TaMgB4 (space group Immm, orthorhombic); r2SCAN; bulk resistivity times mean free path along the axis where the product is largest: 23.1 ×10⁻¹⁶ Ω m²
AlMoZr (space group Imma, orthorhombic); r2SCAN; bulk resistivity times mean free path along the axis where the product is largest: 11.9 ×10⁻¹⁶ Ω m²
ZnNi2Ce (space group P6_3/mmc, hexagonal); r2SCAN; bulk resistivity times mean free path along the axis where the product is largest: 30.8 ×10⁻¹⁶ Ω m²; spin polarization of the current: -16 %
FeMn2Cr (space group P4/mmm, tetragonal); r2SCAN; bulk resistivity times mean free path along the axis where the product is largest: 18.0 ×10⁻¹⁶ Ω m²; spin polarization of the current: 94 %
RuNiAs6 (space group C2/m, monoclinic); r2SCAN; bulk resistivity times mean free path along the axis where the product is largest: 538 ×10⁻¹⁶ Ω m²
CuIrRh (space group P6_3mc, hexagonal); r2SCAN; bulk resistivity times mean free path along the axis where the product is largest: 8.67 ×10⁻¹⁶ Ω m²
PtPd4Mg (space group Cmmm, orthorhombic); r2SCAN; bulk resistivity times mean free path along the axis where the product is largest: 12.5 ×10⁻¹⁶ Ω m²
Ba6PtAu5 (space group Cmmm); r2SCAN; bulk resistivity times mean free path along the axis where the product is largest: 15.9 ×10⁻¹⁶ Ω m²
Mn2Rb3Se4 (space group C2/c, monoclinic); r2SCAN+rVV10; bulk resistivity times mean free path along the axis where the product is largest: 485 ×10⁻¹⁶ Ω m²
ZnIr4Rh5 (space group P4/mmm, tetragonal); r2SCAN; bulk resistivity times mean free path along the axis where the product is largest: 10.2 ×10⁻¹⁶ Ω m²
Sc2Y (space group R-3m, rhombohedral); r2SCAN; bulk resistivity times mean free path along the axis where the product is largest: 71.4 ×10⁻¹⁶ Ω m²
FeRh9Pt2 (space group P4/mmm); r2SCAN; bulk resistivity times mean free path along the axis where the product is largest: 7.72 ×10⁻¹⁶ Ω m²; spin polarization of the current: 7 %
InZrHfC (space group P-3m1, trigonal); r2SCAN; bulk resistivity times mean free path along the axis where the product is largest: 82.2 ×10⁻¹⁶ Ω m²
Co2Y5Te2 (space group Cmcm, orthorhombic); r2SCAN+rVV10; bulk resistivity times mean free path along the axis where the product is largest: 53.1 ×10⁻¹⁶ Ω m²; spin polarization of the current: -9 %
Pd6RhNb2 (space group C2/m, monoclinic); r2SCAN; bulk resistivity times mean free path along the axis where the product is largest: 21.7 ×10⁻¹⁶ Ω m²
AgCuCa3 (space group P2_1/m, monoclinic); r2SCAN; bulk resistivity times mean free path along the axis where the product is largest: 23.4 ×10⁻¹⁶ Ω m²
Fe2NiPt4Cu (space group P4mm); r2SCAN; bulk resistivity times mean free path along the axis where the product is largest: 18.5 ×10⁻¹⁶ Ω m²; spin polarization of the current: 49 %
MoVB3 (space group Cmcm, orthorhombic); r2SCAN; bulk resistivity times mean free path along the axis where the product is largest: 18.6 ×10⁻¹⁶ Ω m²
CaSc2Ag3 (space group P4/mmm); r2SCAN; bulk resistivity times mean free path along the axis where the product is largest: 18.0 ×10⁻¹⁶ Ω m²
BaPt6Ga12 (space group R-3m); r2SCAN; bulk resistivity times mean free path along the axis where the product is largest: 57.1 ×10⁻¹⁶ Ω m²
GaAgRhLa2 (space group P2_1/m, monoclinic); r2SCAN; bulk resistivity times mean free path along the axis where the product is largest: 27.1 ×10⁻¹⁶ Ω m²
Al7Hf3 (space group C2/m, monoclinic); r2SCAN; bulk resistivity times mean free path along the axis where the product is largest: 17.7 ×10⁻¹⁶ Ω m²
Au6Ba2Ge (space group P-3m1, trigonal); r2SCAN; bulk resistivity times mean free path along the axis where the product is largest: 24.6 ×10⁻¹⁶ Ω m²
Sc20O19 (space group I4/m, tetragonal); r2SCAN; bulk resistivity times mean free path along the axis where the product is largest: 18.7 ×10⁻¹⁶ Ω m²
Hf3Ni2Ir (space group Cmmm); r2SCAN; bulk resistivity times mean free path along the axis where the product is largest: 22.5 ×10⁻¹⁶ Ω m²
AuNaGe (space group Imm2, orthorhombic); r2SCAN; bulk resistivity times mean free path along the axis where the product is largest: 36.8 ×10⁻¹⁶ Ω m²
Bi5Pt2Sr4 (space group P2/m, monoclinic); r2SCAN+rVV10; bulk resistivity times mean free path along the axis where the product is largest: 40.8 ×10⁻¹⁶ Ω m²
Ru2Y3Si4 (space group C2/m, monoclinic); r2SCAN; bulk resistivity times mean free path along the axis where the product is largest: 37.0 ×10⁻¹⁶ Ω m²
Pd5Te2 (space group C2/m); r2SCAN; bulk resistivity times mean free path along the axis where the product is largest: 22.3 ×10⁻¹⁶ Ω m²
Cr2La2C3 (space group C2/m, monoclinic); r2SCAN; bulk resistivity times mean free path along the axis where the product is largest: 64.0 ×10⁻¹⁶ Ω m²
ZnRhLa2 (space group P2/m, monoclinic); r2SCAN; bulk resistivity times mean free path along the axis where the product is largest: 22.3 ×10⁻¹⁶ Ω m²
GaAgSc (space group P6_3/mmc, hexagonal); r2SCAN; bulk resistivity times mean free path along the axis where the product is largest: 15.8 ×10⁻¹⁶ Ω m²; spin polarization of the current: 3 %